Calculated properties

DFT (r2SCAN) gives Ba6Ti7Ta9O42 (Cm) a least plasma energy over polarisations of 0.85 eV, a ratio of the second-greatest to the greatest of the three principal plasma energies of 0.76, a share of sunlight that a flat surface absorbs of 86 %, a transmittance of daylight through a film 10 nm thick of 93 %, a plasmonic quality −ε1/ε2 at 633 nm of 0.00 and a reflectance at 633 nm of 15 %.
DFT (r2SCAN) predicts that RhSn (P6/mmm) has a unscreened plasma energy of free electrons of 5.44 eV, a least unscreened plasma energy over polarisations of 2.63 eV, a lowest plasmon of 13.67 eV, a plasmonic quality −ε1/ε2 at 633 nm of 0.06, a sunlight absorbed by an opaque piece of 41 % and a daylight through a 10 nm film of 26 %.
DFT (r2SCAN) gives CsRbGa2As2O7 (Imm2) an energy above hull of 1 meV/atom, a cohesive energy of 4.36 eV/atom and a density of 4.16 g/cm³.
DFT (r2SCAN) predicts that KNa2ZnH5 (Immm) (-0.5% biaxial strain in the (001) plane) has an energy relative to the unstrained cell of 0.145 meV/atom and a mean in-plane stress, positive in tension of -0.369 GPa.
DFT (r2SCAN) predicts that a small hole polaron in silver thioarsenate (Pmn2_1) (remark: no self-trapped carrier was found) has a trapping energy of 0.00 eV.
DFT (r2SCAN) predicts that LaY2Fe9 (R-3m) has a density of 7.01 g/cm³.
r2SCAN+D3(BJ) predicts that BiSbP2S2 (P1) has a volume of 26.7 Å³ per atom.
hybrid DFT (HSE06) gives LiCaMnH8 (I-4) a calculated band gap of 3.62 eV.
hybrid DFT (HSE06) gives Au2Cu3NiIn2 (Amm2) a density of states within about 0.2 eV of the Fermi level of 0.282 states/eV per atom.
DFT (r2SCAN) predicts that Li2SrSbH (Cmcm) has a formation energy of -0.80 eV per atom.
DFT (r2SCAN) predicts that AgScSe2 (P2_12_12_1) has an electrons per atom (filled shells, Ag 4d) of 9.8, a band centre from the valence band top (filled shells, Ag 4d) of -3.76 eV, an electrons per atom (filled shells, Sc 3d) of 1.6, an electrons per atom (filled shells, Se 4p) of 4.8 and a band centre from the valence band top (filled shells, Se 4p) of -2.98 eV.
r2SCAN+rVV10 with HSE06 band edges predicts that tetragonal Ba2SnO4(001)/matlockite-type NdOCl(001) (remark: 4f levels left out) has a valence offset (film less substrate) of 3.15 eV and a conduction offset (film less substrate) of 1.63 eV.
r2SCAN+rVV10 with HSE06 band edges predicts that monoclinic Li3TaO4(001)/cubic MgAl2O4(100) has a valence offset (film less substrate) of 0.91 eV and a conduction offset (film less substrate) of -0.20 eV.
r2SCAN with HSE06 band edges predicts that F(S) in lapieite (CuNiSbS3) (site 4a at 0.21 0.13 0.91, in the growth that favours it most) has a formation energy with Fermi level at valence band top (charge +1) of 0.50 eV, a formation energy with Fermi level at valence band top (charge 0) of 1.24 eV and a formation energy with Fermi level at valence band top (charge -1) of 2.42 eV.
DFT (PBEsol) predicts that ScAl2N3 (Imm2) has a lowest optical phonon at the zone centre (negative if imaginary) of 207.8 cm⁻¹, a mean electronic relative permittivity of 5.612 and a long-wavelength refractive index (mean over directions) of 2.369.
DFT (r2SCAN) predicts that Na2(O2)Cl (C2/m) has a site moments (O) of 0.32 μB.
DFT (r2SCAN) gives K2Hf3OF12 (R-3m) (at 300 K) a frequency below which heat is carried in 100 nm grains (50%) of 55 cm-1 and a frequency below which heat is carried in 100 nm grains (90%) of 162 cm-1.
r2SCAN with HSE06's shift predicts that amorphous Ge19Se50Te31 (remark: a learned potential made the glass) has a refractive index at 1550 nm of 3.077.
DFT (r2SCAN) predicts that LaPtCu (P6_3/mmc) has a unscreened plasma energy of free electrons of 4.13 eV, a least unscreened plasma energy over polarisations of 3.87 eV, a sunlight absorbed by an opaque piece of 45 %, a daylight through a 10 nm film of 26 % and a width of hyperbolic range of 0.00 eV.
DFT (r2SCAN) gives LaPt (Pnma) a colour CIELAB (L*) of 73, a colour CIELAB (a*) of -4, a colour CIELAB (b*) of -2 and a colour CIELAB (C*) of 4.
DFT (r2SCAN) predicts that RhPt5 (C2/m) has a sizes of spin moments (with spin-orbit coupling, Rh) of 0.82 μB, a sizes of spin moments (with spin-orbit coupling, Pt) of 0.27 μB and a net spin moment (with spin-orbit coupling) of 2.12 μB per formula unit.
B3PW91 gives Bi2Si3O9 (P6_3/m) (+1.5% biaxial strain in the (10-10) plane, other dimensions held) a calculated smallest direct gap of 5.449 eV.
r2SCAN+rVV10 gives 4H SiC(10-10) with a γ-Li3PO4(100) overlayer a work of separation of 1.13 J/m², a shortest distance across of 1.81 Å and an interface dipole of -1.92 eV.
DFT (r2SCAN) predicts that CoCu2Al7 (P4/mnc) (remark: metallic, and in good metals electrons carry most of the heat) has a bulk over shear modulus of 1.69, a longitudinal sound speed of 7.14 km/s, a transverse sound speed of 4.11 km/s, a mean sound speed of 4.56 km/s, a Debye temperature of 560 K and a minimum lattice thermal conductivity of 1.5 W/(m K).
DFT (r2SCAN) predicts that the 193Ir Mössbauer spectrum of ZrIrSb (F-43m) has an isomer shift against Ir metal (Ir) of 0.32 mm/s and a quadrupole splitting (Ir) of 0.00 mm/s.
DFT (r2SCAN) predicts that ordered TaGa1.5Al1.5 (P-4m2) has an interband ε2 (3 eV) of 29 and an interband ε2 (5 eV) of 17.
DFT (r2SCAN) predicts that NiPt2 (I41/amd) has a states at Fermi level with spin-orbit coupling of 1.25 per eV per atom and a cohesive energy with spin-orbit coupling of 5.02 eV/atom.
rev-vdW-DF2 predicts that Ga5Al3TeSe7 (P3m1) (-0.75% biaxial strain in the (0001) plane) has a volume of 25.4 Å³ per atom.
DFT (r2SCAN) predicts that a Ba2Nb2O7(130) slab (Cmc2_1) (outermost layer O, subsurface O and Ba) has a surface energy of 0.89 J/m².
r2SCAN+rVV10 predicts that rhombohedral NaTmS2(10-14) with an orthorhombic ZrPtGe(100) overlayer (remark: this method failed a lab check: work of separation) has a work of separation of 1.75 J/m².
DFT (r2SCAN) gives HfPt9Zn2 (P4/mmm) a states at the Fermi level of 0.70 per eV per atom.
hybrid DFT (HSE06) gives C10H14N3NaO5S (P-1) a calculated band gap of 3.48 eV.